First-principles data

At the r2SCAN level, the scandium titanium oxide Sc4Ti3O12 (P1, no. 1) shows a mean phonon frequency (Sc) of 275 cm-1, a mean phonon frequency (Ti) of 297 cm-1 and a mean phonon frequency (O) of 443 cm-1.
At the r2SCAN level, intermetallic Au2PbBi (Amm2, no. 38) shows a width of hyperbolic range of 0.00 eV and a mean interband ε2 from 800 to 2500 nm of 45.